First-principles data

Task: estimate the PBE+U result for rhombohedral Al$_{7}$Ag$_{3}$Gd (R$\bar{3}$c, no. 167).
Answer: cell volume V (hexagonal axes, 66 atoms) 1228 Å³ and volume per atom 18.60 Å³

Task: estimate the r2SCAN result for monoclinic Ta$_{5}$Si (P2/m, no. 10) (remark: doubtful).
Answer: cell volume V 103.2 Å³ and number of formula units Z 1